Simulation summary

When BiCoO5P in P21/c is calculated with r²SCAN+U, the computed aV (lowest direct gap) is 0.98 eV, the volume dependence of the magnetic moment, ∂ln m/∂ln V is 0.00 and the hydrostatic bulk modulus is 88.3 GPa.
When MgTe2 in Pnnm is calculated with r²SCAN+rVV10, the computed aV (lowest direct gap) is 1.55 eV and the hydrostatic bulk modulus is 41.6 GPa.
When TaLa3O7 in Cmmm is calculated with r2SCAN meta-GGA, the computed aV (lowest direct gap) is -0.62 eV and the hydrostatic bulk modulus is 142 GPa.
When BiNiIrO6 in P42nm is calculated with r²SCAN+U, the computed aV (lowest direct gap) is -6.20 eV, the volume dependence of the magnetic moment, ∂ln m/∂ln V is 0.37 and the hydrostatic bulk modulus is 167 GPa.
When ZnMnCr2F8 in C2/m is calculated with r²SCAN+U, the computed aV (lowest direct gap) is 1.22 eV, the volume dependence of the magnetic moment, ∂ln m/∂ln V is 0.07 and the hydrostatic bulk modulus is 91.7 GPa.
We ran r²SCAN+rVV10 on alpha-Bi2O2(SeO3) in Aem2 and found that its computed aV (lowest direct gap) is 5.69 eV and its hydrostatic bulk modulus is 50.2 GPa.
When SnRb in I41/acd is calculated with r2SCAN meta-GGA, the computed aV (lowest direct gap) is 1.91 eV and the hydrostatic bulk modulus is 13.0 GPa.
When K3VO4 in I-42m is calculated with r2SCAN meta-GGA, the computed aV (lowest direct gap) is -0.59 eV and the hydrostatic bulk modulus is 37.9 GPa.
When WAgBa2O6 in C2/m is calculated with r2SCAN meta-GGA, the computed aV (lowest direct gap) is 0.80 eV, the volume dependence of the magnetic moment, ∂ln m/∂ln V is 0.30 and the hydrostatic bulk modulus is 110 GPa.
When TbB3O6 in C2/c is calculated with r2SCAN meta-GGA (remark: 4f levels left out), the computed aV (lowest direct gap) is -5.94 eV and the hydrostatic bulk modulus is 124 GPa.
We ran r²SCAN+rVV10 on HgP2 in R3m and found that its computed aV (lowest direct gap) is 0.91 eV and its hydrostatic bulk modulus is 27.8 GPa.
We ran r²SCAN+U on NiGeB2O6 in R-3 and found that its computed aV (lowest direct gap) is -4.31 eV, its volume dependence of the magnetic moment, ∂ln m/∂ln V is -0.03 and its hydrostatic bulk modulus is 185 GPa.